First-principles data

According to SOGGA, HfSnK<sub>2</sub>Se<sub>4</sub> in P2/m, monoclinic (shear strain of +2.25% between the [100] and [010] directions) has a lowest zone-center optical phonon frequency (negative if imaginary) of 54.98 cm^-1.
At the r²SCAN+rVV10, against HSE06's band edges level, an arsenic-for-sulfur substitution in PdGeS<sub>3</sub> in C2/m, monoclinic shows a donor transition level below the conduction band minimum of 1.56 eV, an acceptor transition level relative to the valence band maximum of 1.65 eV and a distance of the deepest charge transition level from the closer band edge of 0.67 eV.
At the DFT (PBEsol) level, HfAu in P4/nmm shows a mean atomic volume of 18.8 Å³/atom.
At the PBE0 level, the complex formed by a magnesium-for-boron substitution and a carbon-for-nitrogen substitution in hexagonal BN shows an E<sub>b</sub> (positive = bound) for C<sub>N</sub><sup>×</sup> + Mg<sub>B</sub><sup>•</sup> ⇌ (C<sub>N</sub>–Mg<sub>B</sub>)<sup>•</sup> of 0.87 eV and an E<sub>b</sub> (positive = bound) for C<sub>N</sub><sup>×</sup> + Mg<sub>B</sub><sup>×</sup> ⇌ (C<sub>N</sub>–Mg<sub>B</sub>)<sup>×</sup> of 1.07 eV.
According to r²SCAN+U+rVV10, MnF<sub>5</sub> in Pbcm, orthorhombic has an electron effective mass along c of 10 m_0, an electron effective mass m<sub>e</sub>* along the a direction of 25 m_0 and an electron effective mass m<sub>e</sub>* along the b direction of 41 m_0.
According to r2SCAN meta-GGA, Al<sub>6</sub>Zn<sub>2</sub>Cu<sub>3</sub>Li<sub>3</sub>SeS<sub>13</sub> in P1, triclinic has a crystal density of 3.08 g/cm3, an energy above the convex hull of competing phases of 42 meV atom⁻¹ and a cohesive energy E<sub>c</sub> of 4.06 eV atom⁻¹.
At the r2SCAN meta-GGA level, SnBeCu<sub>2</sub>Te<sub>4</sub> in I-42m, tetragonal shows a shear modulus μ of 27 GPa and an elastic modulus of 69 GPa.
According to revPBE, cubic ZrBaO<sub>3</sub> (remark: of the electrons alone, at long wavelengths) has an index of refraction (n) of 2.20 and a Δn of 0.000.
According to r2SCAN meta-GGA, NaLiC12 in P-6m2 has a magnetic moment of 0.00 Bohr magnetons per atom.
At the r²SCAN+rVV10 level, rock-salt NdTe shows an unscreened Drude plasma frequency ħω_p of 5.82 eV, a lowest plasmon energy of 10.36 eV, a −ε<sub>1</sub>/ε<sub>2</sub> at 633 nm of 0.66, a fraction of incident sunlight absorbed by an opaque specimen of 42 %, a T<sub>vis</sub> of a 10 nm film of 79 % and an average interband contribution to Im(ε) in the 800–2500 nm range of 1.6.
According to HSE06 hybrid DFT, Ga<sub>5</sub>AgS<sub>8</sub> in P-42m, tetragonal has a calculated smallest direct gap of 2.58 eV and a calculated energy gap including spin-orbit interaction of 2.31 eV.
At the r²SCAN+D3(BJ) level, C<sub>8</sub>H<sub>10</sub>N<sub>2</sub>O<sub>6</sub> in P1, triclinic (+1.2% uniaxial strain parallel to [100]) shows an average electron effective mass of 4.95 m_0.
At the BLYP level, ordered MgHf<sub>0.5</sub>Zr<sub>0.5</sub>CoGa in P-4m2, tetragonal (fixed Mg<sub>2</sub>HfZrRh<sub>2</sub>Ga<sub>2</sub> cell) shows an electronic DOS in a window of about ±0.2 eV centered on the Fermi energy of 0.732 states/eV per atom, a spin polarization around the Fermi energy of -23.93 % and a maximum local spin moment of 0.929 μB.
At the r2SCAN meta-GGA level, the (001) surface of TiGdO<sub>3</sub> in Pnma, orthorhombic (2 O termination above O) shows a γ<sub>surf</sub> of 1.37 J/m^2.
At the r2SCAN meta-GGA level, Sn<sub>2</sub>AlNi<sub>9</sub> in P4/mmm, tetragonal shows an enthalpy of formation of -0.22 eV atom⁻¹.
At the r²SCAN + spin-orbit coupling level, Ca<sub>5</sub>Si<sub>3</sub> in I4/mcm, tetragonal (remark: The undoped crystal's own electrons and holes change the coefficient by 10 μV/K or more up to 10²¹ per cm³ at 300 K, up to 10²¹ at 600 K and up to 10²¹ at 900 K, and the second set's often at heavier doping and lower temperature too. Those values, of which some even have their sign reversed, hang on the overlap, and on giving electrons and holes the same relaxation time. r2SCAN can close a real gap. HSE06 gives these bands no gap) shows a σ<sub>a</sub>/τ (undoped, 300 K) of 15 ×10¹⁸ per Ω m s, a σ<sub>a</sub>/τ (undoped, 600 K) of 23 ×10¹⁸ per Ω m s, a σ<sub>a</sub>/τ (undoped, 900 K) of 31 ×10¹⁸ per Ω m s, a relaxation-time-normalized electrical conductivity of the undoped crystal parallel to the c axis at room temperature of 12 ×10¹⁸ per Ω m s, a relaxation-time-normalized electrical conductivity of the undoped crystal parallel to the c axis at 600 K of 12 ×10¹⁸ per Ω m s and a relaxation-time-normalized electrical conductivity of the undoped crystal parallel to the c axis at 900 K of 14 ×10¹⁸ per Ω m s.
According to r2SCAN meta-GGA, Ba3Ag2Ge4 in C2/m has a ρλ along the worst axis of 85.4 ×10⁻¹⁶ Ω m² and a transport spin polarization of 3 %.
According to r²SCAN+rVV10, TbNdCl<sub>3</sub> in C2/m, monoclinic has an electron DOS mass m<sub>de</sub> of 4.3 m_0, a N<sub>c</sub> at room temperature of 2.2e+20 cm⁻³, an energy separation between the two lowest conduction bands of 0.06 eV, an effective hole mass of 2.1 m_0, an effective hole mass for density of states calculations of 4.5 m_0 and a hole effective density of states (Nv) at room temperature of 2.4e+20 cm⁻³.
At the r2SCAN meta-GGA level, La2Ir4GeP3 in P-4m2 shows a D(E<sub>F</sub>) of 0.52 per eV per atom.
According to r2SCAN meta-GGA, TlSbO<sub>4</sub> in Cmmm, orthorhombic has an electron DOS mass m<sub>de</sub> of 0.16 m_0, a N<sub>c</sub> at room temperature of 1.7e+18 cm⁻³, an energy separation between the two lowest conduction bands of 4.83 eV, an effective hole mass of 2.3 m_0, an effective hole mass for density of states calculations of 5.1 m_0 and a hole effective density of states (Nv) at room temperature of 2.9e+20 cm⁻³.
At the DFT (PBEsol) level, ordered TaZrInAl<sub>0.5</sub>Ga<sub>0.5</sub> in P4mm, tetragonal ((3+3) SL) shows an enthalpy of formation of -0.23 eV atom⁻¹.
At the r²SCAN+U level, CaMn2PuO6 in Cm shows a V<sub>zz</sub>(Ca) of -2.72 ×10²¹ V/m², a quadrupole asymmetry parameter for calcium of 0.45, an abs(C<sub>Q</sub>) for Ca of 2.69 MHz, a highest zero-field quadrupole resonance frequency of the Ca nuclei of 0.563 MHz, a V<sub>zz</sub>(Mn) of -0.61 ×10²¹ V/m² and a quadrupole asymmetry parameter for manganese of 0.56.
According to DFT-LDA, the (110) surface of Zr3ZnO in Cmcm (12.9 Å film) has a vacuum work function of 2.85 eV.
At the r2SCAN meta-GGA level, Ca4La4IrRu in I4/mmm (-0.5% biaxial strain in the (001) plane) shows a lowest zone-center optical phonon frequency (negative if imaginary) of -45.04 cm^-1.